{"compound": "RuPtAgAl3", "space_group": "Amm2", "method": "HISS+SOC", "unit cell volume [Å³]": 175.4, "number of formula units Z": 2, "volume per atom [Å³]": 14.62}